First-principles data

We ran HSEsol on rhombohedral NaNbO$_3$ in R3c and found that its cell volume V (hexagonal axes, Z = 6) is 350.1 Å³. When Sc$_3$In$_2$Al$_2$N$_7$ in R3m is calculated with r²SCAN, the cell volume V (hexagonal axes) is 455.3 Å³, the number of atoms in the cell is 42 and the volume per atom is 10.84 Å³. When Zr$_2$Cu$_2$Al$_3$ in Cmcm is calculated with r²SCAN, the cell volume V is 471.0 Å³, the number of atoms in the cell is 28 and the volume per atom is 16.82 Å³. When Mn$_6$Rh$_5$Pd in Cmmm is calculated with GGA-PBEsol, the cell volume V is 324.9 Å³, the number of atoms in the cell is 24 and the volume per atom is 13.54 Å³. When Sc$_2$SnSe in R$\bar{3}$m is calculated with r²SCAN, the cell volume V (hexagonal axes) is 275.9 Å³ and the number of formula units Z is 3. When La2Zr2O7 in Fd-3m is calculated with GGA-PBEsol, the cell volume V (Z = 8) is 1238 Å³ and the volume per atom is 14.07 Å³. We ran GGA-PBE on rock-salt YTe and found that its cell volume V (8 atoms) is 234.7 Å³. When LaPSe in Pnma is calculated with PET-OMAD-S (machine-learned potential), the cell volume V (12 atoms) is 282.7 Å³ and the volume per atom is 23.56 Å³. We ran r²SCAN on danburite (CaSi$_2$B$_2$O$_8$) and found that its cell volume V is 545.5 Å³, its number of atoms in the cell is 52 and its volume per atom is 10.49 Å³. We ran LDA on Al$_2$TeSe in P3m1 and found that its cell volume V is 213.2 Å³ and its number of formula units Z is 2. We ran HSE on ZnInPSe in R3m and found that its cell volume V (hexagonal axes, Z = 3) is 295.0 Å³ and its volume per atom is 24.58 Å³. We ran HSE on Sc16PoTe8S15 in Cmm2 and found that its cell volume V (Z = 2) is 2034 Å³. When T-YTaO$_4$ is calculated with HSE, the cell volume V is 295.0 Å³ and the number of atoms in the cell is 24. We ran r²SCAN+D4 on As3O3Br3 in P31m and found that its cell volume V (Z = 1) is 246.3 Å³. When Zr$_8$LiPdAg$_2$ in I4/mmm is calculated with GGA-PBEsol, the cell volume V is 482.0 Å³ and the number of atoms in the cell is 24. We ran SevenNet-l3i5 (machine-learned potential) on Ba$_4$Hf$_3$TiO$_{12}$ in Amm2 and found that its cell volume V is 582.9 Å³, its number of formula units Z is 2 and its volume per atom is 14.57 Å³.